Computed values

Formula  Space group  Functional  Result
CaAlSiH  P3m1, No. 156  DFT-r2SCAN  conventional cell volume 69.76 Å³; number of formula units Z 1
TaCu2Al  Fm-3m, No. 225  DFT-HSE06  conventional cell volume 224.2 Å³; number of atoms in the cell 16
GeSiO4  P63mc  DFT-PBEsol  conventional cell volume 226.9 Å³; number of formula units Z 2
Rh4Pd  Immm, No. 71  DFT-r2SCAN  conventional cell volume 139.4 Å³; number of atoms in the cell 10
ZrV10O16  C222, No. 21  r2SCAN+U  conventional cell volume 617.2 Å³; number of atoms in the cell 54
Ba2Bi2O5  P4/mmm  TM  conventional cell volume 161.7 Å³; number of formula units Z 1
Ag2AuSn  F-43m, No. 216  MACE-MPA-0 (machine-learned potential)  conventional cell volume (Z = 4) 312.4 Å³; volume per atom 19.52 Å³
CdSb  Pbca  SevenNet-0 (machine-learned potential)  conventional cell volume 485.9 Å³; number of formula units Z 8